Calculated properties

| Crystal | Space group | Functional | Remark | Result |
|---|---|---|---|---|
| Hf1 Te6 V1 Zr1 | #8 | DFT (PBE) | another spin order may be lower | total spin moment 1.64 μB/formula unit |
| RbLuSn2O6 | C2/m | r2SCAN+rVV10 | - | total spin moment 0.00 μB/formula unit |
| Ag3 Ce1 Sb2 | #164 | WC | another spin order may be lower | net magnetic moment 0.96 μB per formula unit |
| Li1 O3 Rb1 Zn2 | #136 | r2SCAN meta-GGA | - | total magnetization per formula unit 0.00 μ_B |
| Nb1 O4 V1 | #26 | LDA+U | another spin order may be lower | total spin moment 2.00 μB per formula unit |
| Ba4 Pd1 | #139 | r2SCAN+rVV10 | - | magnetic moment per formula unit 0.00 μB |
| BaLa2MnO6 | P21 | r2SCAN+U | - | magnetic moment 0.00 μB/formula unit |
| Mn1 Rh2 Y2 | #71 | BEEF-vdW | another spin order may be lower | total magnetic moment per formula unit 4.03 μB |
| Cd8 Hg7 S8 Se8 Ta1 | #1 | r2SCAN+rVV10 | the magnetic order is undecided | total magnetic moment 0.00 μB per formula unit |
| Ba1 La1 Tl2 | #225 | DFT (PBE) | - | net magnetic moment 0.00 μB per formula unit |
| Ge3 H2 Y3 | #63 | r2SCAN+rVV10 | - | total magnetization 0.00 μB per formula unit |
| Mn1 O5 P1 Sb1 | #12 | PBE+U | - | total spin moment per formula unit 0.00 μB |